Calculated properties

r2SCAN+D3 predicts that Al (Fm-3m) has a volume of the unit cell of 62.44 Å³, a number of atoms in the cell of 4 and a volume per atom of 15.61 Å³.
optB88-vdW gives CaSn2S3 (I4/mmm) a volume of the unit cell of 300.5 Å³ and a number of formula units Z of 2.
r2SCAN predicts that Zr3N4 (Pnma) has a volume of the unit cell of 347.8 Å³, a number of atoms in the cell of 28 and a volume per atom of 12.42 Å³.
PBEsol gives Al5GaN4As2 (P31m) a volume of the unit cell of 168.0 Å³, a number of atoms in the cell of 12 and a volume per atom of 14.00 Å³.
r2SCAN gives Ag4CdGe2S7 (Cc) a volume of the unit cell of 1269 Å³ and a number of formula units Z of 4.
r2SCAN+rVV10 predicts that zabuyelite (Li2CO3) has a volume of the unit cell of 232.3 Å³ and a number of atoms in the cell of 24.
PBEsol gives PtCuAl6 (P4/mmm) a volume of the unit cell (Z = 1) of 118.4 Å³ and a volume per atom of 14.80 Å³.
r2SCAN+rVV10 gives Y6TcI10 (P-1) a volume of the unit cell of 625.6 Å³ and a number of atoms in the cell of 17.
r2SCAN predicts that Nb5WCr4 (P4/mmm) has a volume of the unit cell (Z = 1) of 151.5 Å³.
PBEsol predicts that Ca5Sm2Rh (Cmcm) has a volume of the unit cell (Z = 4) of 1154 Å³ and a volume per atom of 36.05 Å³.
r2SCAN gives SrPdCuGe2 (I-4m2) a volume of the unit cell (Z = 2) of 192.2 Å³.
PBEsol predicts that RbHTeO3 (P1) has a volume of the unit cell of 110.5 Å³ and a number of formula units Z of 1.
SevenNet-0 (machine-learned potential) predicts that La2CdO4 (Cmce) has a volume of the unit cell of 462.9 Å³, a number of formula units Z of 4 and a volume per atom of 16.53 Å³.
r2SCAN+U predicts that Ba2NiUO6 (Fm-3m) has a volume of the unit cell of 582.8 Å³, a number of atoms in the cell of 40 and a volume per atom of 14.57 Å³.
PBE gives RbAgO2 (Cmcm) a volume of the unit cell (16 atoms) of 361.1 Å³.
MACE-MPA-0+D3(BJ) (machine-learned potential) gives GaAl4As4Sb (Cm) a volume of the unit cell of 476.1 Å³ and a number of atoms in the cell of 20.
WC gives ZrRuPdGa (F-43m) a volume of the unit cell of 251.0 Å³ and a number of formula units Z of 4.
PBE0 gives spinel CoCr2O4 (Fd-3m) a volume of the unit cell (Z = 8) of 577.9 Å³.
PBEsol predicts that BaSrO8 (C2) has a volume of the unit cell of 258.9 Å³ and a number of atoms in the cell of 20.
LDA gives Ca3Pt (Cmcm) a volume of the unit cell of 448.0 Å³ and a number of atoms in the cell of 16.
r2SCAN+rVV10 gives Au2Cu2SnIn (I4mm) a volume of the unit cell (12 atoms) of 211.0 Å³.
r2SCAN gives Cd4SeS3 (P-43m) a volume of the unit cell of 210.8 Å³ and a number of formula units Z of 1.
r2SCAN+U gives Tl2FeP2O6 (C2/m) a volume of the unit cell (22 atoms) of 308.9 Å³.
LDA gives CaMgGa3 (I-4m2) a volume of the unit cell of 197.5 Å³, a number of atoms in the cell of 10 and a volume per atom of 19.75 Å³.
MACE-MPA-0 (machine-learned potential) predicts that MgHgS2 (Cm) has a volume of the unit cell of 401.8 Å³ and a number of formula units Z of 4.
PET-MAD-S 1.6 (machine-learned potential) gives HfTiSi4C6 (Cm) a volume of the unit cell of 277.2 Å³, a number of formula units Z of 2 and a volume per atom of 11.55 Å³.
HSE06 predicts that TaNiCuAl (F-43m) has a volume of the unit cell (16 atoms) of 215.9 Å³ and a volume per atom of 13.49 Å³.
SevenNet-0 (machine-learned potential) predicts that trigonal Te (remark: doubtful: it relaxed to a cell whose proportions differ from the given one's by over 8%) has a volume of the unit cell (3 atoms) of 98.21 Å³.
PBEsol predicts that In8N2As4BiSb (Cm) has a volume of the unit cell of 845.5 Å³ and a number of formula units Z of 2.
r2SCAN+U gives Ca2MgCrO6 (P21/c) a volume of the unit cell (20 atoms) of 215.2 Å³.
r2SCAN+U predicts that CaCuO2 (Cmmm) has a volume of the unit cell of 188.0 Å³ and a number of atoms in the cell of 16.
r2SCAN predicts that PbSnSeTe (R3m) (remark: doubtful: the cell's symmetry or starting geometry may have kept it from a lower structure) has a volume of the unit cell (hexagonal axes) of 370.6 Å³ and a number of atoms in the cell of 12.